Simulation summary

formula & space group & system & theory & result \\
\hline
BaCa(CO3)2 & P21/m & at 300 K & r2SCAN meta-GGA & phonon thermal conductivity for a grain size of 100 nm 1.2 W m-1 K-1; C$_V$ 2.02 MJ/(m³ K) \\
potassium chromium(III) sulfate & P$\bar{3}$, #147 & evaluated at temperature T = 300 K & r²SCAN+U & phonon thermal conductivity for a grain size of 100 nm 1.9 W m-1 K-1; phonon thermal diffusivity 1.1 mm²/s; C$_V$ 2.05 MJ/(m³ K) \\
CsErP2O7 & P21/c & at 300 K & r2SCAN meta-GGA & phonon thermal conductivity for a grain size of 100 nm 0.76 W m-1 K-1; C$_V$ 1.70 MJ/(m³ K) \\